Computed values

According to DFT (r2SCAN), Ag₂AuAl (space group I4/mmm) has an interband ε2 at 0.5 eV of 51, an interband ε2 at 0.75 eV of 26, an interband ε2 at 1 eV of 42, an interband ε2 at 1.25 eV of 36, an interband ε2 at 1.5 eV of 18 and an interband ε2 at 2 eV of 14.

At the DFT (r2SCAN) level, Nb₅MoRu₂ (space group I4/mmm) shows a number of electrons in occupied 4d states per Nb atom of 4.1, a mean energy of the filled niobium 4d states measured from the Fermi level of -2.51 eV, a number of electrons in occupied 4d states per Mo atom of 5.3, a mean energy of the filled molybdenum 4d states measured from the Fermi level of -2.24 eV, a number of electrons in occupied 4d states per Ru atom of 7.2 and a mean energy of the filled ruthenium 4d states measured from the Fermi level of -3.06 eV.

According to DFT (r2SCAN), Li₅Ca₉(BO₃)₇F₂ (space group P1) has a ΔE(VB1–VB2) of 0.11 eV.

At the r2SCAN+rVV10 level, NH₄AlCl₄ (space group I4₁/a) shows a conduction-band effective mass parallel to the ab plane of 0.45 m_e and an electron effective mass me* along the c direction of 0.42 m_e.